Calculated properties

potassium orthostannate (space group No. 2)
functional: DFT-PBE
unit cell volume (Z = 2): 377.3 Å³
volume per atom: 20.96 Å³

Zr₂CrCN₂ (space group No. 164)
functional: PET-OMat-S (machine-learned potential)
cell volume: 67.67 Å³
number of atoms in the cell: 6

Rb₂NaYH₆ (space group No. 225)
functional: DFT-r2SCAN
volume of the unit cell: 735.6 Å³
number of formula units Z: 4

K2SrPuO4 (space group P2/m)
functional: DFT-r2SCAN
unit cell volume: 139.2 Å³
number of formula units Z: 1

K₃Sc₂InTe₆ (space group No. 12)
functional: r2SCAN+rVV10
volume of the unit cell: 781.9 Å³
number of formula units Z: 2
volume per atom: 32.58 Å³

SrTc₂O₈ (space group No. 164)
functional: DFT-PBE
volume of the unit cell (Z = 1): 249.9 Å³

Ac2O3 (space group Ia-3)
functional: DFT-HSE06
conventional cell volume (80 atoms): 1635 Å³
volume per atom: 20.44 Å³

Bi2Si2O7 (space group C2/m)
functional: SevenNet-l3i5 (machine-learned potential)
unit-cell volume: 316.9 Å³
number of atoms in the cell: 22